According to WC, MnFe2Al3 [Cmmm, #65] has a cell volume (Z = 2) of 143.8 Å³ and a volume per atom of 11.98 Å³.